orthorhombic Ga1 La3 O1 S5 [Pnma, No. 62] (at 600 K) was studied in r²SCAN, where its lattice thermal conductivity equals 1.0 W/(m K), its lattice thermal conductivity κ_l in the absence of isotopic disorder equals 1.0 W/(m K), its lattice contribution to the thermal conductivity with 100 nm grains equals 0.91 W/(m K), its lattice thermal diffusivity α_L equals 0.55 mm²/s, its constant-volume heat capacity equals 1.84 MJ/(m³ K) and its mode-heat-capacity-weighted average anharmonic linewidth as a percentage of frequency equals 5.4.
The B_Ta defect in a-O0.7143Ta0.2857 (mean over sites) was studied in r²SCAN (remark: the same calculation in HSE06 failed its lab check; a learned potential made the glass), where its charge-state transition level (0/1−) referenced to the VBM equals 1.45 eV, its charge-state transition level (1−/2−) referenced to the VBM equals 0.40 eV and its charge-state transition level (0/2−) referenced to the VBM equals 0.93 eV.